Q: What does r2SCAN give for In substituting for Sn in La8CuSn2 (P-1) (1 in 6) (remark: doubtful: the result may have an error that comes from the set-up or the analysis)?
A: The mean distance from the doped site to its 11 nearest neighbours is 3.535 Å.